r2SCAN+rVV10 predicts that K3NaPa2Te6 in C2/m has an average Bader charge of K of 0.79 e, an average Bader charge of Na of 0.85 e, an average Bader charge of Pa of 1.94 e and an average Bader charge of Te of -1.19 e.
r²SCAN predicts that Sc4IrZn in F-43m has an average Bader charge of Sc of 1.21 e, an average Bader charge of Ir of -2.96 e and an average Bader charge of Zn of -1.64 e.